First-principles data

[r²SCAN] monoclinic Hf3O5 (P21): heat of formation = -3.52 eV/atom
[PBEsol] trigonal Cd5HgSe4Te2 (P3m1), uniaxial [11-20] strain of +3%: wavenumber of the lowest-lying optical phonon at the Brillouin zone centre (negative if imaginary) = 17.16 cm⁻¹